Compound; Symmetry; Method; Result
Li₂CaPH; Cmcm, orthorhombic; SevenNet-0 (machine-learned potential); cell volume V (20 atoms) 310.4 Å³
lanthanum rhodium platinum arsenide (La₂Rh₄PtAs₃); P4̄m2, tetragonal; DFT (r2SCAN); "cell volume V (10 atoms) 186.1 Å³; volume per atom 18.61 Å³"
intermetallic Hf₂V₃Co; R3̄m, rhombohedral; MACE-MPA-0 (machine-learned potential); "cell volume V (hexagonal axes) 280.9 Å³; number of atoms in the cell 18"
VGeSi; F222, orthorhombic; DFT (PBE); "cell volume V 331.4 Å³; number of formula units Z 8; volume per atom 13.81 Å³"